DFT results

formula; symmetry; theory; remark; magnetic moment per formula unit [μB]
hexagonal Zn3Sc; P6_3/mmc; r²SCAN+rVV10; -; 0.00
tetragonal SnHfSe; P4/nmm; r²SCAN; -; 0.00
FeNi; R-3m; WC; -; 3.20
tetragonal CuCsCl2F; I4/mmm; r²SCAN+U+rVV10; -; 0.00
tetragonal SnSrO3; I4/mcm; r²SCAN+rVV10; -; 0.00
BaGe2As2; P42mc; HSE06; -; 0.00
Cs2ReI6; Fm-3m; GGA-PBE; -; 0.00
monoclinic In8Ag8PTe7Se8; C2; HSEsol; -; 0.00
hexagonal Fe6SiAs2; P-62m; r²SCAN; -; 14.01
monoclinic GaVSi2; C2; r²SCAN; the magnetic order is undecided; 0.17
monoclinic Zn3Cd2Se3S2; P2_1; r²SCAN; -; 0.00
monoclinic NbCuO3; C2/m; r²SCAN+rVV10; -; 0.00
CsCuZrTe3; Cmcm; r²SCAN+rVV10; -; 0.00
Hf4MnZn3; P4/mmm; r²SCAN; -; 0.00
PbFe2SnO6; Fm-3m; LDA; another spin order may be lower; 6.04
FeV2TeS5; Cm; rVV10; another spin order may be lower; 2.05